According to r2SCAN meta-GGA, the (01-12) surface of delafossite CuGaO2 (R-3m) (ending in O over CuGa, from the bulk band edges) has a surface ionization energy of 5.08 eV. At the DFT (PBEsol) level, tetragonal SrCuSF (100) (P4/nmm, No. 129) (t_film = 13.6 Å) shows a surface ionization energy of 3.74 eV. According to N12, rhombohedral Al5PSb4 (11-20) (R3m, No. 160) (t_film = 8.5 Å) has a surface ionization energy of 4.69 eV. At the r2SCAN meta-GGA level, the (11-20) surface of hexagonal YGaO3 (P63cm) shows a surface ionization energy of 6.08 eV.